Simulation summary

crystal, symmetry, theory, result
Sr₂Ti₆O₁₁N₂, Cm, r²SCAN, nearest neighbours (Ti–O) 1.77 Å; nearest neighbours (Ti–N) 1.81 Å; nearest neighbours (Sr–O) 2.61 Å
Y₃RhIr₂ZnSn₂, Amm2, HSE06, calculated band gap 0.0 eV
C14H10FNO2, P21, r²SCAN+rVV10 shifted to the HSE06 gap, refractive index at long wavelengths 1.87; electronic permittivity 3.51; refractive index at 589 nm 1.96; birefringence at long wavelengths 0.534; birefringence at 589 nm 0.634; Abbe number 13
Ba₃Mn₂TiO₉, R3̄m, r²SCAN+U, largest atomic moment 2.59 μB; magnetisation 0.00 T; lead of parallel spins over the best other order -51.3 meV per magnetic atom
CoIr2Si6, P-3m1, PBEsol, bulk modulus 190 GPa
HfPd₆In₅, Cmmm, r²SCAN, calculated band gap with spin-orbit coupling 0.00 eV
Nb₂FeB₂, Cmmm, r²SCAN, absorption of a small sphere in water (400 to 700 nm) 11 μm²/μm³; absorption of a small sphere in water (700 to 1350 nm) 4.9 μm²/μm³
ErMg(100) (Pm3̄m)/NbAs(001) (I4₁md) interface, -, r²SCAN+rVV10, shortest distance across 2.98 Å